DFT results

formula	space group	functional	band centre from the valence band top (filled shells, Se 4p) [eV]
Sb2PoSe2	R3m	r²SCAN+rVV10	-2.93
cesium strontium protactinium selenide Cs<sub>3</sub>Sr<sub>2</sub>PaSe<sub>6</sub>	C2/m	r²SCAN+rVV10	-1.00